Task: estimate the r²SCAN+U result for MgCo2O4 (space group Fd-3m).
Answer: root-mean-square displacement of Mg along one axis at 298 K 0.066 Å, root-mean-square displacement of Co along one axis at 298 K 0.051 Å and root-mean-square displacement of O along one axis at 298 K 0.063 Å

Q: What does r2SCAN meta-GGA give for Al2Au3Pd (space group C2/m, no. 12)?
A: The mean ε2 over 800–2500 nm (interband only, no Drude term) is 45.

Q: What does r2SCAN meta-GGA give for Hf2PdZn3 (space group Fmmm, no. 69)?
A: The ωp is 4.54 eV, the root-mean-square Fermi velocity is 4.22 ×10⁵ m/s, the interconnect figure of merit ρλ is 10.8 ×10⁻¹⁶ Ω m², the lowest Drude plasma frequency is 3.19 eV, the maximum plasma frequency is 6.14 eV and the product of resistivity and electron mean free path along the most favourable axis is 6.05 ×10⁻¹⁶ Ω m².

Task: estimate the r2SCAN meta-GGA result for Ag2AlSc8 (space group C2/m, no. 12).
Answer: max. atomic-sphere spin moment ms 0.16 Bohr magnetons

Task: estimate the r2SCAN meta-GGA result for CuMgO4V (space group Cmcm, no. 63).
Answer: shear elastic modulus 53.8 GPa, E 142 GPa, negative ratio of transverse to axial strain 0.32, mass per unit volume 4.39 g/cm3, K 130 GPa and universal anisotropy index (5G_V/GR + KV/KR − 6) 0.25

Q: What does HSE06 hybrid DFT give for a slab cut parallel to the (001) plane of GeS2Sc3 (thickness ≈ 11 Å, indexed as {110} in the underlying cubic cell, Al substituted for the outermost Sc)?
A: The electron work function is 4.49 eV.

Q: What does r²SCAN with spin–orbit coupling give for holes in BaSr4S5 (space group Immm)?
A: The (S²σ/τ)_max at T = 300 K is 21 ×10¹⁰ W/(m K² s), the (S²σ/τ)_max at T = 600 K is 43 ×10¹⁰ W/(m K² s) and the (S²σ/τ)_max at T = 900 K is 60 ×10¹⁰ W/(m K² s).

Q: What does r²SCAN+U give for Na5Pu3O12 (space group P-62m)?
A: The calculated band gap with SOC is 0.00 eV.

Task: estimate the r2SCAN meta-GGA result for HfLiS4Y (space group Imma, no. 74).
Answer: conduction-band effective mass 0.53 mₑ

Task: estimate the r²SCAN+rVV10 result for the 121Sb Mössbauer spectrum of BaInKSb2 (space group C2/m, no. 12).
Answer: average Mössbauer isomer shift (IS) referenced to InSb 0.48 mm/s

Task: estimate the r2SCAN meta-GGA result for BiTh (space group Pm-3m, no. 221).
Answer: formation enthalpy -0.66 eV atom⁻¹

Task: estimate the r2SCAN meta-GGA result for Ba3Zn3(TeO6)(PO4)2 (space group P321) (at 300 K).
Answer: phonon thermal conductivity (κph) 1.6 W/(m K), isotopically pure κph 1.6 W/(m K), lattice thermal conductivity at a crystallite size of 100 nm 1.2 W/(m K), thermal diffusivity of the lattice 0.74 mm²/s, constant-volume volumetric heat capacity ρc_v 2.12 MJ/(m³ K) and heat-capacity-weighted anharmonic linewidth-to-frequency ratio in percent 4.5

Q: What does r²SCAN+rVV10 with HSE06 band edges give for a Ti5Al2C3 (0001)/MgSe (100) Schottky contact (remark: this method failed a lab check: a barrier's change between two metals on one substrate)?
A: The n-SBH is -0.35 eV and the p-SBH is 2.88 eV.

Task: estimate the r2SCAN meta-GGA result for MgZn17Zr (space group R3m, no. 160).
Answer: average net Bader charge per Mg atom 1.59 e, average net Bader charge per Zr atom 1.42 e and average net Bader charge per Zn atom -0.18 e

Task: estimate the r²SCAN+U result for GaMgMnO4 (space group P4_122, no. 91).
Answer: E_hull 33 meV/atom and mass per unit volume 4.75 g/cm3

Q: What does r²SCAN+rVV10 give for MnTi5S10 (space group P-3m1)?
A: The slope of ln(magnetic moment) vs. ln(volume) is 0.59 and the K is 37.9 GPa.

Task: estimate the HSE06 hybrid DFT result for the (100) surface of AgAuZr2 (space group I4/mmm, no. 139) (thickness t = 8.5 Å) (remark: doubtful: it includes the strain energy of another functional's geometry).
Answer: surface energy γ 1.49 J/m^2

Q: What does r2SCAN meta-GGA give for Cu7Ni (space group Fm-3m, no. 225)?
A: The real part of the dielectric function at 633 nm is -14 and the absorptive part ε2 of the complex permittivity for 633 nm light is 15.

Q: What does r²SCAN with HSE06 band edges give for an Al-on-Zr substitution in orthorhombic O3SrZr (space group Pnma, no. 62) (under the most favorable growth conditions for the defect) (remark: further charges may be stable)?
A: The formation energy for EF in the middle of the band gap is 0.21 eV.

Task: estimate the r²SCAN+D3(BJ) result for the (100) surface of CaGePRh2 (space group I4mm, no. 107) (thickness t = 6.0 Å) (remark: doubtful).
Answer: DOS within ~0.2 eV of EF 0.473 states/eV per atom

Q: What does r2SCAN meta-GGA give for Al2La4O9 (space group P2_1/c, no. 14) (remark: without LO-TO splitting)?
A: The highest-frequency Γ mode without LO–TO splitting is 871 1/cm.

Task: estimate the r2SCAN meta-GGA result for CsRb3Mg2Pb2 (space group Pm).
Answer: nearest-neighbour bond length d(Mg–Pb) 2.83 Å, nearest-neighbour bond length d(Rb–Pb) 3.95 Å, nearest-neighbour bond length d(Cs–Rb) 3.99 Å and smallest rubidium–rubidium separation d_min 4.01 Å

Q: What does GGA-PBEsol give for Br4Rb2Se (space group I4/mmm, no. 139) (-1% biaxial strain parallel to (110))?
A: The minimum optical phonon frequency ω_min at the Γ point (imaginary modes negative) is 24.95 1/cm, the mean high-frequency relative permittivity is 3.493 and the polarization-averaged long-wavelength refractive index is 1.869.

Q: What does r2SCAN meta-GGA give for F3Y (space group Cmcm, no. 63) (at T = 600 K)?
A: The cutoff frequency for 50% of the phonon heat transport in 100 nm grains is 105 1/cm and the cutoff frequency for 90% of the phonon heat transport in 100 nm grains is 250 1/cm.

Q: What does r²SCAN+rVV10 give for Rb2Tl3InCl6 (space group C2/m)?
A: The calculated Eg is 2.65 eV.

Task: estimate the HSE12s result for a Re-on-Nb substitution in InNbO4 (space group P2/c, no. 13) (on 1 of 4 sublattice sites).
Answer: calculated energy gap between occupied and unoccupied states 2.080 eV, total spin magnetic moment of the cell 2 Bohr magnetons and largest local spin magnetic moment μ_spin 1.739 Bohr magnetons

Q: What does r2SCAN meta-GGA give for V5Mo4Zn (space group P4/mmm)?
A: The 3d-projected local density of states at the Fermi level per eV per vanadium atom is 0.73, the 4d-projected local density of states at the Fermi level per eV per molybdenum atom is 0.46 and the 3d-projected local density of states at the Fermi level per eV per zinc atom is 0.021.

Q: What does r²SCAN+rVV10 give for a Si-on-C substitution (next to 3 Ta and 3 V) in C3Ta2TiV (space group R3m, no. 160) (on 1 of 12 sublattice sites)?
A: The substitutional energy is 2.11 eV.

Task: estimate the optB88-vdW result for CuTiZr (space group Cmmm, no. 65) (remark: doubtful: it includes the strain energy of another functional's geometry).
Answer: formation enthalpy -0.10 eV atom⁻¹

Q: What does r²SCAN+rVV10 give for MnN2S2 (space group P-1, no. 2)?
A: The smallest nitrogen–nitrogen separation d_min is 1.09 Å and the nearest-neighbour bond length d(Mn–S) is 2.33 Å.

Q: What does rev-vdW-DF2 give for Na2CaSnBr6 (space group R3) (remark: doubtful: it includes the strain energy of another functional's geometry)?
A: The formation enthalpy is -1.71 eV atom⁻¹.

Q: What does r2SCAN meta-GGA give for AsAu2Sn (space group R-3m, no. 166)?
A: The ε2^inter(0.5 eV) is 90, the ε2^inter(0.75 eV) is 61, the ε2^inter(1 eV) is 75, the ε2^inter(1.25 eV) is 52, the ε2^inter(1.5 eV) is 40 and the ε2^inter(2 eV) is 22.